Calculated properties

| Compound | Symmetry | Functional | Remark | Result |
|---|---|---|---|---|
| tetragonal Y3ZrPt12 | P4/mmm | DFT (r2SCAN) | - | states at the Fermi level 0.59 per eV per atom |
| Sn24Ga22Te54 glass (at.%) | - | r2SCAN+rVV10 | a learned potential made the glass; this method failed its lab check; its conductivities tend to be low | Allen-Feldman thermal conductivity (600 K) 0.162 W/(m K) |
| trigonal SrCd2P2 | P-3m1 | r2SCAN shifted to the HSE06 gap | - | refractive index at long wavelengths 3.07; electronic permittivity 9.43; refractive index at 589 nm 3.59; birefringence at long wavelengths 0.069; birefringence at 589 nm 0.119; onset of direct absorption at 1 per μm 1.56 eV |
| orthorhombic Ti2Fe | Cmcm | DFT (r2SCAN) | - | shear modulus 71.6 GPa; Young's modulus 177 GPa; Poisson ratio 0.24; density 5.83 g/cm³; hydrostatic bulk modulus 111 GPa; universal anisotropy index 0.19 |